Simulation summary

When Hf3Mn2 intermetallic (I4/mmm) is calculated with DFT (r2SCAN), the magnetic moment per formula unit is 0.00 μB.
We ran r2SCAN+rVV10 on LuYO4 (P21/m) and found that its magnetic moment per formula unit is 0.00 μB.
When Ba2Sb2Te5 (Pbam) is calculated with DFT (r2SCAN), the magnetic moment per formula unit is 0.00 μB.
We ran DFT (PBEsol) on Ti6CN5 (P-6m2) (remark: doubtful; another spin order may be lower) and found that its magnetic moment per formula unit is 1.43 μB.
When Eu4NiPt3 intermetallic (Pmm2) is calculated with DFT (r2SCAN), the magnetic moment per formula unit is 27.54 μB.
When copper zinc oxide (CuZn2O3) (Imm2) is calculated with DFT (r2SCAN), the magnetic moment per formula unit is 0.00 μB.
We ran DFT (r2SCAN) on lithium iron nitride (Li10Fe2N7) (P1) and found that its magnetic moment per formula unit is 3.00 μB.
We ran r2SCAN+rVV10 on magnesium platinum germanide (MgPt2Ge) (Cmcm) and found that its magnetic moment per formula unit is 0.00 μB.